DFT results

LaNi3As2 (C2/m) by r2SCAN meta-GGA → La 5d partial density of states at the Fermi level per eV per La atom 0.64, La 4f partial density of states at the Fermi level per eV per La atom 0.10, Ni 3d partial density of states at the Fermi level per eV per Ni atom 0.99, As 4s partial density of states at the Fermi level per eV per As atom 0.029, As 4p partial density of states at the Fermi level per eV per As atom 0.39
AgLaBaTe₃ (No. 63) by r2SCAN meta-GGA → modulus of elasticity in shear 10 GPa, E 27 GPa
CrF₄ (No. 109) by r2SCAN+U → V_zz at the Cr nucleus -6.68 ×10²¹ V/m², (V_xx − V_yy)/V_zz at the Cr site 0.60, absolute value of the nuclear quadrupole coupling constant of chromium 24.2 MHz, highest-frequency Cr NQR line 12.8 MHz
Ni₂TeO₃Cl₂ (No. 11) by r2SCAN+U+rVV10 → convex hull distance ΔE_hull 18 meV/atom, mass per unit volume 4.69 g/cc, energy of formation including the spin-orbit interaction -1.125 eV/atom
TlCuZrS3 (Cmcm) by r2SCAN meta-GGA → mean vibrational wavenumber of the Tl sublattice 38 cm-1, mean vibrational wavenumber of the Cu sublattice 128 cm-1, mean vibrational wavenumber of the Zr sublattice 146 cm-1, mean vibrational wavenumber of the S sublattice 242 cm-1
CrS (No. 194) by r2SCAN+rVV10 (remark: not the ground state) → density of states within about 0.2 eV of the Fermi energy 0.420 states/eV per atom, spin polarization ratio near the Fermi energy 70.56 %, maximum site-projected spin moment 3.814 μ_B [experiment: CrS (monoclinic, C2/c): ordered moment = 3.4 μB (for Cr, neutron diffraction)]
NbSr₂O₄ (No. 139) by r2SCAN meta-GGA → Fermi-level density of states 0.24 per eV per atom
SnPd₄La₂Ge₃ (No. 115) by r2SCAN meta-GGA → Sn 5s orbital occupancy per atom 1.3, occupied Sn 5s band center relative to the Fermi level -7.66 eV, Sn 5p orbital occupancy per atom 2.6, occupied Sn 5p band center relative to the Fermi level -3.20 eV, Ge 4s orbital occupancy per atom 1.4, occupied Ge 4s band center relative to the Fermi level -8.78 eV
C₁₄H₁₃NO₅ (No. 2) by r2SCAN+rVV10 → average volume of carbon atoms by Bader partitioning 8.5 Å^3, average volume of hydrogen atoms by Bader partitioning 6.3 Å^3, average volume of oxygen atoms by Bader partitioning 16.4 Å^3, average volume of nitrogen atoms by Bader partitioning 11.6 Å^3
RbAlN₄H₈ (No. 85), electron carriers by r2SCAN+SOC → maximum PF/τ at 300 K 2.7 ×10¹⁰ W/(m K² s), maximum PF/τ at 600 K 7.5 ×10¹⁰ W/(m K² s), maximum PF/τ at 900 K 14 ×10¹⁰ W/(m K² s)
RuPdEuGe₂ (No. 119) by DFT (PBEsol) → maximum site-projected spin moment 6.485 μ_B
BaAu6Si2 (P4/mmm) by r2SCAN meta-GGA → cell volume per atom 19.7 Å³ per atom
ThAu2Si2 (I4/mmm), holes by r2SCAN+SOC (remark: The undoped crystal's own electrons and holes change the coefficient by 10 μV/K or more up to 10²¹ per cm³ at 300 K, up to 10²¹ at 600 K and up to 10²¹ at 900 K, and the second set's often at heavier doping and lower temperature too. Those values, of which some even have their sign reversed, hang on the overlap, and on giving electrons and holes the same relaxation time. r2SCAN can close a real gap) → thermopower S with 1e+18 carriers/cm³ at 900 K 3 μV K⁻¹, thermopower S with 1e+19 carriers/cm³ at 900 K 3 μV K⁻¹, thermopower S with 1e+20 carriers/cm³ at 900 K 3 μV K⁻¹, thermopower S with 1e+21 carriers/cm³ at 900 K 0 μV K⁻¹
Sn₂Pd₆Te (No. 189) by r2SCAN meta-GGA → ΔE_f -0.42 eV/atom
Cu₂Sb (No. 129) by PET-MAD (a learned potential that was trained on r2SCAN), at its own relaxed structure and not DFT's → ΔE_f 0.04 eV/atom [experiment: formation enthalpy = -12.6 kJ/mol (298 K)]
OsFeBaO₆ (No. 149) by r2SCAN+U → first-neighbor distance r(Os–O) 1.88 Å, first-neighbor distance r(Fe–O) 2.00 Å, first-neighbor distance r(Ba–O) 2.71 Å